Simulation summary

With r2SCANh, we obtain for CaY2Co2Si3O12 (I41/acd) a volume of the unit cell (Z = 8) of 1755 Å³ and a volume per atom of 10.97 Å³.
With DFT (r2SCAN), we obtain for cubic Ta2NbIr (Fm-3m, No. 225) a unit cell volume of 266.7 Å³, a number of formula units Z of 4 and a volume per atom of 16.67 Å³.
With DFT (PBE), we obtain for rhombohedral Mg5S3Se2 (R3m, No. 160) a unit-cell volume (hexagonal axes) of 736.1 Å³ and a number of formula units Z of 3.
Calculations on orthorhombic K2VO(P2O7) (P212121, No. 19) with r2SCAN+U yield a volume of the conventional unit cell (Z = 4) of 780.5 Å³.
Calculations on TaNbVW9 (Imm2) with DFT (PBEsol) yield a cell volume V (Z = 2) of 377.2 Å³.
With DFT-LDA, we obtain for cubic Sc3InN4 (Pm-3m, No. 221) a conventional cell volume (8 atoms) of 90.33 Å³ and a volume per atom of 11.29 Å³.
Calculations on SrSnRhO4 (I4mm) with DFT (PBEsol) yield a cell volume of 183.5 Å³ and a number of formula units Z of 2.
With DFT-LDA, we obtain for orthorhombic Li2SiSe3 (Cmc21, No. 36) a volume of the unit cell of 523.7 Å³ and a number of formula units Z of 4.
Calculations on trigonal SrMg2As2 (P-3m1, No. 164) with DFT (r2SCAN) yield a unit-cell volume (Z = 1) of 125.1 Å³.
With r2SCAN+rVV10, we obtain for PtNiCuAl2 (Cm) a volume of the unit cell of 142.5 Å³, a number of formula units Z of 2 and a volume per atom of 14.25 Å³.
Calculations on tetragonal La2HfN2Te2 (I4/mmm, No. 139) with r2SCAN+rVV10 yield a conventional cell volume of 312.3 Å³ and a number of atoms in the cell of 14.
Calculations on cubic LaZr3N4 (Pm-3m, No. 221) with DFT (r2SCAN) yield a cell volume of 108.9 Å³ and a number of formula units Z of 1.